Computed values

Crystal & Symmetry & Functional & Remark & Result \\
\hline
OsFeP2 & P21/m & PET-OMat-S (machine-learned potential) & - & volume of the unit cell 101.3 Å³; number of atoms in the cell 8 \\
Br1 Sb1 Te1 & P3m1, trigonal & LDA & - & volume of the unit cell 92.13 Å³; number of atoms in the cell 3 \\
calcium lead tin telluride (CaPb$_{2}$SnTe$_{4}$) & P4/mmm, tetragonal & optB88-vdW & - & volume of the unit cell (8 atoms) 272.9 Å³ \\
B2 Ge1 O7 Sr2 & P$\bar{4}$2$_{1}$m, tetragonal & r2SCAN & - & volume of the unit cell 278.2 Å³; number of atoms in the cell 24; volume per atom 11.59 Å³ \\
tin zinc oxide (SnZnO$_{2}$) & P4mm, tetragonal & vdW-DF2 & - & volume of the unit cell 73.15 Å³; number of formula units Z 1; volume per atom 18.29 Å³ \\
Cs2CrO4 & C2/m & PBE & - & volume of the unit cell 640.9 Å³; number of atoms in the cell 28 \\
GaAlS3 & Cm & PBEsol & - & volume of the unit cell (20 atoms) 375.4 Å³; volume per atom 18.77 Å³ \\
intermetallic MnRuOs$_{3}$ & P2/m, monoclinic & r2SCAN & - & volume of the unit cell 276.4 Å³; number of formula units Z 4; volume per atom 13.82 Å³ \\
Hf5Sn3C & P63/mcm & r2SCAN & - & volume of the unit cell (Z = 2) 350.1 Å³ \\
B-type Sc2O3 & C2/m & r2SCAN & - & volume of the unit cell (30 atoms) 332.1 Å³; volume per atom 11.07 Å³ \\
Al2 S1 Te2 & I4$_{1}$md, tetragonal & PBEsol & - & volume of the unit cell (20 atoms) 673.8 Å³ \\
rocksalt PbS & - & RPBE & - & volume of the unit cell 222.8 Å³; number of atoms in the cell 8; volume per atom 27.85 Å³ \\
intermetallic Ca$_{2}$Co$_{3}$Cd & R$\bar{3}$m, rhombohedral & HSEsol & doubtful & volume of the unit cell (hexagonal axes) 340.9 Å³; number of atoms in the cell 18 \\
tantalum beryllium boride (Ta$_{4}$BeB$_{7}$) & P$\bar{6}$m2, hexagonal & r2SCAN & - & volume of the unit cell (12 atoms) 111.2 Å³; volume per atom 9.270 Å³ \\
lithium bromide (LiBr) & P6$_{3}$/mmc, hexagonal & PBEsol & - & volume of the unit cell 78.96 Å³; number of atoms in the cell 4 \\
chalcopyrite AgGaS2 & I-42d & PET-OMat-S (machine-learned potential) & - & volume of the unit cell 353.8 Å³; number of formula units Z 4 \\